Task: estimate the r2SCAN result for CsIBr [#12] (ordered, space group C2/m, 50% unlike pairs).
Answer: relative energy taking the Cm atomic ordering with 100% unlike-species pairs as zero -50.49 meV/atom